V5Si (#65), pressurized to 4.5 GPa by PBEsol+DMFT → calculated band gap 0.00 eV
BiOsSb (#31) by TASK → calculated minimum direct energy gap 1.006 eV
(C4H8O2S2)(C4H6O4) (P-1) by r2SCAN+rVV10 → per-atom electron population of the occupied S(3p) states 2.8, mean energy of the filled sulfur 3p states measured from the valence band edge -4.26 eV
SrBaSi (#62), calculated at 600 K by r2SCAN meta-GGA → lattice contribution to the thermal conductivity 0.67 W/mK, lattice thermal conductivity without isotope scattering 0.67 W/mK, κL at 100 nm grain size 0.58 W/mK, lattice thermal diffusivity 0.59 mm²/s, constant-volume heat capacity 1.13 MJ/(m³ K), anharmonic phonon linewidth as a percentage of phonon frequency (weighted by heat capacity) 6.6
BN (F-43m) by DD-r2SCANH → calculated band gap 6.59 eV; vs experimental value: band gap = 6.4 eV (zincblende, 300 K, indirect)
PbO2 (#141) by r2SCAN shifted to the HSE06 gap → long-wavelength refractive index 2.39, ε∞ 5.72, refractive index at 589 nm 2.76, static electronic birefringence 0.045, birefringence at a wavelength of 589 nm 0.410, direct absorption onset at α = 1 μm⁻¹ 1.60 eV; vs experimental value: PbO2 (plattnerite, P42/mnm): refractive index = 2.3 (at 671 nm, nearly opaque, no birefringence seen), size of the birefringence = 0.005 (at 589 nm); PbO2 (rutile type, P42/mnm): electronic permittivity = 6.76 (from n squared)
a-Si0.79Al0.21O1.069N0.551 by HSE06 hybrid DFT (remark: a learned potential made the glass) → calculated electronic band gap taking tail states into account 4.742 eV
Ga2AgNaO4 (#82) by r2SCAN meta-GGA → V/N 13.2 Å³/atom
BiI3 (#162), Zr atom occupying a Bi lattice site, assuming phase equilibrium with the bulk decomposition products by r2SCAN+rVV10 with HSE06 band edges → formation energy with the Fermi level at midgap -0.03 eV
ordered Sn0.5Ge0.5Te (#6), interstitial Mg atom by the study of a defect (r2SCAN+rVV10, against HSE06's band edges) → defect formation energy at mid-gap under the most favorable growth conditions 2.02 eV, midgap interstitial formation energy E_form relative to the elemental phase 0.10 eV
Sn15TcGe31Si16O (#1) by HSEsol (remark: the magnetic order is undecided) → largest atomic magnetic moment 2.24 Bohr magnetons, magnetic polarization J 0.02 T
ordered Hg0.2Cd0.8S (#160) by r2SCAN meta-GGA → r2SCAN gap without SOC 0.97 eV
PdNiV2 (#123) by r2SCAN meta-GGA → heat of formation -0.17 eV/atom
Hg2CdSe3 (Cc) by r2SCAN+rVV10 → density of states at the Fermi level with spin-orbit coupling 0.00 per eV per atom
perovskite InBiO3 (#33), interstitial O by r2SCAN with HSE06 band edges → ZPL energy for electron capture by the +4 charge state 3.14 eV, structural relaxation energy after a defect of charge +4 captures an electron 0.71 eV, average phonon energy ⟨ħω⟩ for electron trapping at a defect of charge +4 52 meV, lower limit of the Huang-Rhys parameter for electron capture at q = +4 13.7, classical CC-diagram barrier to nonradiative electron trapping by a defect of charge +4 2.08 eV, emission peak energy for radiative electron capture in charge state +4 2.43 eV
NiHf2AsP (#194) by DFT (PBEsol) → single-crystal elastic constant C33 198.3 GPa, single-crystal elastic constant C44 114.7 GPa, VRH Poisson's ratio 0.284, polycrystalline longitudinal sound velocity 5.104 km s⁻¹, aggregate shear-wave velocity VS 2.803 km s⁻¹, Debye temperature ΘD from the average sound velocity 369.7 K
ZnAuRhZr (#119) by r2SCAN meta-GGA → per-atom electron population of the occupied Zn(3d) states 9.9, occupied Zn 3d band center relative to the Fermi level -7.99 eV
NbKS2 (#194), S monovacancy by DD-RSH-CAM → acceptor ionization energy (0/−) 1.03 eV, charge-state transition level (0/−) under the CBM 0.34 eV
PdNiP4 (#13) by r2SCAN+rVV10 → net magnetic moment μ 0.00 μB/atom
SnPtU (#216) by DFT-LDA → calculated band gap 0.00 eV
CuZn on ZnO(000-1) by r2SCAN meta-GGA → interface energy 1.10 J m-2
FeGdCsO3 (#11), 155Gd nuclear gamma resonance (NGR) spectrum by r2SCAN meta-GGA → Gd isomer shift relative to the SmPd3 source 0.54 mm/s, Gd quadrupole interaction eQV_zz 8.33 mm/s, principal component of the electric field gradient at the gadolinium site 18.9 ×10²¹ V/m², (Vxx − Vyy)/Vzz at the Gd site 0.99
GaAgSc (#71) by SevenNet-0 (machine-learned potential) (remark: without LO-TO splitting) → maximum zone-center phonon frequency (no LO-TO splitting) 223 1/cm
CrMn3Te8 (#166) by r2SCAN+rVV10 → V/N 27.0 Å³/atom
HfCa2S4 (#55) by r2SCAN meta-GGA → CBM effective mass 0.63 m_e
AlZn3Sr2Si4 (#115) by r2SCAN meta-GGA → per-atom electron population of the occupied Zn(3d) states 9.9, occupied Zn 3d band center relative to the Fermi level -8.05 eV, per-atom electron population of the occupied Al(3p) states 2.2, occupied Al 3p band center relative to the Fermi level -4.96 eV, per-atom electron population of the occupied Si(3p) states 3.6, occupied Si 3p band center relative to the Fermi level -3.29 eV
Mn2Cu3O8 (#2) by r2SCAN+U → C45 -6.3 GPa, C46 1.1 GPa, C56 -12.2 GPa
Ba5Pt2O9 (P321), C on O's site, site 3f at 0.15 0 0.5 by HSE06 hybrid DFT → charge-state transition level (+/0) referenced to the VBM 0.69 eV, donor ionization energy (+/0) 2.98 eV, acceptor ionization energy (0/−) 1.56 eV, charge-state transition level (0/−) under the CBM 2.11 eV, charge-state transition level (−/2−) referenced to the VBM 3.38 eV, charge-state transition level (−/2−) under the CBM 0.30 eV
TiMgTeO6 (#163) by r2SCAN meta-GGA → square root of the c-axis mean-square displacement (MSD) of Mg at 298 K 0.082 Å, root mean square atomic displacement (Mg, ⊥ c, 298 K) 0.087 Å, square root of the c-axis mean-square displacement (MSD) of Ti at 298 K 0.093 Å, root mean square atomic displacement (Ti, ⊥ c, 298 K) 0.063 Å, square root of the c-axis mean-square displacement (MSD) of Te at 298 K 0.067 Å, root mean square atomic displacement (Te, ⊥ c, 298 K) 0.057 Å
Pd5Li2P3 (#15) by r2SCAN meta-GGA → bulk modulus 107 GPa
LaBr3 (#63) by r2SCAN+rVV10 → ΔE_hull 15 meV atom⁻¹, cohesive energy of the solid 4.45 eV/atom, density 5.13 g cm⁻³; vs experimental value: LaBr3 (P63/m): cohesive energy = 4.32 eV per atom (heats of formation); LaBr3 (hexagonal, P63/m): density = 5.1 g/cm³ (298 K)
ordered Sn0.5Si0.375Ge0.125 (#156), (0001) plane strained biaxially by -1.5% by GFN1-xTB (tight binding) → V/N 27.1 Å³/atom